DFT results

We ran revPBE on BaF4Mg in No. 36 and found that its volume of the unit cell is 382.8 Å³ and its number of formula units Z is 4.

We ran r2SCAN+D3(BJ) on NbSSe7W3 in No. 156 and found that its unit cell volume is 246.2 Å³ and its number of atoms in the cell is 12.